Calculated properties

We ran r²SCAN + spin-orbit coupling on electrons in As (Cmce) (remark: The undoped crystal's own electrons and holes change the coefficient by 10 μV/K or more up to 10¹⁸ per cm³ at 300 K, up to 10¹⁹ at 600 K and up to 10²⁰ at 900 K, and the second set's often at heavier doping and lower temperature too. Those values hang on the gap, and on giving electrons and holes the same relaxation time. r2SCAN usually makes a gap too narrow. HSE06 gives these bands a gap of 0.28 eV) and found that its maximum S²σ/τ at 300 K is 12 ×10¹⁰ W/(m K² s), its maximum S²σ/τ at 600 K is 37 ×10¹⁰ W/(m K² s) and its maximum S²σ/τ at 900 K is 65 ×10¹⁰ W/(m K² s). When electrons in Pt<sub>5</sub>AlP (platinum aluminum phosphide) (P4/mmm) is calculated with r²SCAN + spin-orbit coupling (remark: The undoped crystal's own electrons and holes change the coefficient by 10 μV/K or more up to 10²¹ per cm³ at 300 K, up to 10²¹ at 600 K and up to 10²¹ at 900 K, and the second set's often at heavier doping and lower temperature too. Those values hang on the overlap, and on giving electrons and holes the same relaxation time. r2SCAN can close a real gap. HSE06 gives these bands no gap), the maximum S²σ/τ at 300 K is 0.75 ×10¹⁰ W/(m K² s), the maximum S²σ/τ at 600 K is 2.4 ×10¹⁰ W/(m K² s) and the maximum S²σ/τ at 900 K is 4.7 ×10¹⁰ W/(m K² s). When holes in rutile titanium dioxide is calculated with r²SCAN + spin-orbit coupling, the maximum S²σ/τ at 300 K is 6.7 ×10¹⁰ W/(m K² s), the maximum S²σ/τ at 600 K is 17 ×10¹⁰ W/(m K² s) and the maximum S²σ/τ at 900 K is 31 ×10¹⁰ W/(m K² s). We ran r²SCAN + spin-orbit coupling on electrons in Sr2BiScO6 (P21/c) and found that its maximum S²σ/τ at 300 K is 9.3 ×10¹⁰ W/(m K² s), its maximum S²σ/τ at 600 K is 27 ×10¹⁰ W/(m K² s) and its maximum S²σ/τ at 900 K is 45 ×10¹⁰ W/(m K² s). We ran r²SCAN + spin-orbit coupling on holes in AgBiSnS<sub>3</sub> (silver bismuth tin sulfide) (P2<sub>1</sub>/m) (remark: The undoped crystal's own electrons and holes change the coefficient by 10 μV/K or more up to 10¹⁸ per cm³ at 900 K, and the second set's often at heavier doping and lower temperature too. Those values hang on the gap, and on giving electrons and holes the same relaxation time. r2SCAN usually makes a gap too narrow. HSE06 gives these bands a gap of 1.23 eV) and found that its maximum S²σ/τ at 300 K is 8.5 ×10¹⁰ W/(m K² s), its maximum S²σ/τ at 600 K is 21 ×10¹⁰ W/(m K² s) and its maximum S²σ/τ at 900 K is 31 ×10¹⁰ W/(m K² s). We ran r²SCAN + spin-orbit coupling on electrons in O9 P3 Sn1 (P312) and found that its maximum S²σ/τ at 300 K is 3.8 ×10¹⁰ W/(m K² s), its maximum S²σ/τ at 600 K is 6.7 ×10¹⁰ W/(m K² s) and its maximum S²σ/τ at 900 K is 7.1 ×10¹⁰ W/(m K² s). We ran HSE06 + spin-orbit coupling on electrons in yttrium oxyorthogermanate (C2/c) and found that its maximum S²σ/τ at 300 K is 2.8 ×10¹⁰ W/(m K² s), its maximum S²σ/τ at 600 K is 7.7 ×10¹⁰ W/(m K² s) and its maximum S²σ/τ at 900 K is 14 ×10¹⁰ W/(m K² s). When holes in H1 Mg1 Na3 O8 P2 (P-1) is calculated with HSE06 + spin-orbit coupling, the maximum S²σ/τ at 300 K is 15 ×10¹⁰ W/(m K² s), the maximum S²σ/τ at 600 K is 28 ×10¹⁰ W/(m K² s) and the maximum S²σ/τ at 900 K is 32 ×10¹⁰ W/(m K² s). We ran r²SCAN + spin-orbit coupling on holes in Ba1 P2 Si2 (P4<sub>2</sub>mc) (remark: The undoped crystal's own electrons and holes change the coefficient by 10 μV/K or more up to 10¹⁸ per cm³ at 900 K, and the second set's often at heavier doping and lower temperature too. Those values hang on the gap, and on giving electrons and holes the same relaxation time. r2SCAN usually makes a gap too narrow. HSE06 gives these bands a gap of 1.33 eV) and found that its maximum S²σ/τ at 300 K is 2.2 ×10¹⁰ W/(m K² s), its maximum S²σ/τ at 600 K is 6.4 ×10¹⁰ W/(m K² s) and its maximum S²σ/τ at 900 K is 12 ×10¹⁰ W/(m K² s). We ran HSE06 + spin-orbit coupling on electrons in Ba2AuSb (Fm-3m) and found that its maximum S²σ/τ at 300 K is 20 ×10¹⁰ W/(m K² s), its maximum S²σ/τ at 600 K is 53 ×10¹⁰ W/(m K² s) and its maximum S²σ/τ at 900 K is 83 ×10¹⁰ W/(m K² s). When holes in Ag2CuTaTe4 (P-42m) is calculated with HSE06 + spin-orbit coupling, the maximum S²σ/τ at 300 K is 6.0 ×10¹⁰ W/(m K² s), the maximum S²σ/τ at 600 K is 19 ×10¹⁰ W/(m K² s) and the maximum S²σ/τ at 900 K is 31 ×10¹⁰ W/(m K² s). When holes in Ba5 O2 Sb2 (P4/mmm) is calculated with r²SCAN + spin-orbit coupling (remark: The undoped crystal's own electrons and holes change the coefficient by 10 μV/K or more up to 10¹⁸ per cm³ at 600 K and up to 10¹⁹ at 900 K, and the second set's often at heavier doping and lower temperature too. Those values hang on the gap, and on giving electrons and holes the same relaxation time. r2SCAN usually makes a gap too narrow. HSE06 gives these bands a gap of 0.68 eV), the maximum S²σ/τ at 300 K is 3.0 ×10¹⁰ W/(m K² s), the maximum S²σ/τ at 600 K is 9.5 ×10¹⁰ W/(m K² s) and the maximum S²σ/τ at 900 K is 17 ×10¹⁰ W/(m K² s).